MgZn₂Si₂GeP₆ [Cm, no. 8] / r2SCAN meta-GGA / unit cell volume (24 atoms) 483.4 Å³
CaNiZn₂ [Cmcm, no. 63] / r2SCAN meta-GGA / unit cell volume 287.0 Å³ / number of formula units Z 4
Ta₄NiPt [I422, no. 97] / mBEEF / unit cell volume 192.1 Å³ / number of formula units Z 2 / volume per atom 16.01 Å³
CaB12 [Fm-3m] / r2SCAN meta-GGA / unit cell volume 423.3 Å³ / number of formula units Z 4 / volume per atom 8.140 Å³
Li₈PtN₂ [P6/mmm, no. 191] / r²SCAN+rVV10 / unit cell volume (Z = 1) 126.6 Å³
HgZn3S4 [P-43m] / r2SCAN meta-GGA / unit cell volume (8 atoms) 168.2 Å³
MoNi₂ [P6/mmm, no. 191] / rMS-RPBEl / unit cell volume 36.01 Å³ / number of atoms in the cell 3
tetragonal SrSnO3 [I4/mcm] / DFT-LDA / unit cell volume 261.3 Å³ / number of atoms in the cell 20
BaCa₂GaO₄F [I4/mcm, no. 140] / HSE06 hybrid DFT / unit cell volume 494.0 Å³ / number of formula units Z 4
Ni₅O₈ [R3̄m, no. 166] / PBE+U / unit cell volume (hexagonal axes, Z = 3) 424.3 Å³ / volume per atom 10.88 Å³
LiAlTiO₄ [P4₃22, no. 95] / r2SCAN meta-GGA / unit cell volume (Z = 4) 272.7 Å³
GeSi₃O₈ [Immm, no. 71] / r2SCAN meta-GGA / unit cell volume 196.3 Å³ / number of formula units Z 2
potassium tantalum oxide [Pm3̄m, no. 221] / r2SCAN meta-GGA / unit cell volume 63.80 Å³ / number of formula units Z 1
Fe₂Pt₂Ni₃ [C2/m, no. 12] / MACE-MPA-0 (machine-learned potential) / unit cell volume (Z = 2) 179.3 Å³
TaNbW₂S₇O [Cm, no. 8] / r2SCAN meta-GGA / unit cell volume (Z = 2) 443.2 Å³ / volume per atom 18.47 Å³
β-cobalt monoaluminide / DFT-LDA / unit cell volume (Z = 1) 21.67 Å³